Computed values

VSn4Se10 (space group #164) | rVV10 | unit cell volume 387.8 Å³ | number of atoms in the cell 15